First-principles data

CaRuO4 [I41/amd] by DFT-r2SCAN (remark: doubtful) → average electron effective mass 6.65 m0
triclinic C6H8N2O3 [P-1] by r²SCAN+rVV10 → average electron effective mass 6.90 m0
rhombohedral Ga2Al3P5 [R3m], under uniaxial strain of +3.6% in the [11-20] direction by DFT (LDA) → average electron effective mass 0.36 m0
orthorhombic BSe [Fmm2], 2D slab, 2-layer by rVV10 (remark: doubtful) → average electron effective mass 0.33 m0
cubic Cs2KCrH6 [Fm-3m] by DFT-r2SCAN → average electron effective mass 2.10 m0
orthorhombic Na2ZnS2 [Ibam] by DFT-r2SCAN → average electron effective mass 0.28 m0
monoclinic Rb4Bi2O5 [Cm] by DFT-r2SCAN → average electron effective mass 1.40 m0
monoclinic C12H16N6O2 [C2/c] by r²SCAN+rVV10 → average electron effective mass 5.90 m0
monoclinic CsTaOBr2Cl2 [C2] by DFT-PBEsol → average electron effective mass 1.44 m0
Sr3GeBr2 [Immm] by r²SCAN+rVV10 → average electron effective mass 0.36 m0
tetragonal B2PN [I-42d] by DFT-r2SCAN (remark: doubtful) → average electron effective mass 0.37 m0
CsNaLiP [R3m] by OFR2 (remark: doubtful: the gap is so narrow that the bands may be inverted) → average electron effective mass 0.15 m0
triclinic C16H15N3O2S [P-1] by r²SCAN+rVV10 → average electron effective mass 1.90 m0
C9H12N2O3 [P-1] by r²SCAN+rVV10 → average electron effective mass 9.20 m0
cubic CaAgSb [F-43m] by TASK → average electron effective mass 0.39 m0
trigonal MgTcBr6 [P-31m] by r²SCAN+rVV10 → average electron effective mass 7.30 m0
cubic K4MgNp3O12 [Im-3m] by DFT-r2SCAN → average electron effective mass 2.50 m0
rhombohedral Cs5CuAs2 [R-3m] by DFT-PBEsol → average electron effective mass 0.42 m0
trigonal Cd3Zn5S8 [P3m1] by DFT-PBEsol → average electron effective mass 0.15 m0
triclinic LiAg2(BF4)F2 [P1] by DFT-r2SCAN → average electron effective mass 0.80 m0
monoclinic GaCr5Se8 [C2/m] by DFT-r2SCAN → average electron effective mass 1.20 m0
BaCe2MnN4 [Cmcm] by DFT-r2SCAN → average electron effective mass 2.20 m0
BaAgBiS3 [P21/m] by r²SCAN+rVV10 → average electron effective mass 0.42 m0
monoclinic Sr3B2S6 [C2/c] by DFT-r2SCAN → average electron effective mass 1.80 m0
rhombohedral CsBrO3 [R3m] by DFT-r2SCAN → average electron effective mass 1.10 m0
Li2Ba6Pb3(P4O13)2(P2O7)2 [P-1] by DFT-r2SCAN → average electron effective mass 1.80 m0
LiTlAg2Br6 [R3] by r²SCAN+rVV10 → average electron effective mass 0.43 m0
monoclinic Ag5Se2Cl [C2/m], biaxially strained by +0.8% in the (001) plane by vdW-DF-C09 → average electron effective mass 0.21 m0
monoclinic KNd(NH2)4 [C2/c] by DFT-r2SCAN → average electron effective mass 0.49 m0
tetragonal Li2HgGeTe4 [I-42m] by DFT-PBEsol (remark: doubtful) → average electron effective mass 0.09 m0
tetragonal SrBe2PAs [I4mm] by DFT-r2SCAN → average electron effective mass 0.57 m0
Sc3Y2GaN6 [P3m1] by DFT-PBEsol (remark: doubtful: two programs disagree under PBEsol) → average electron effective mass 0.50 m0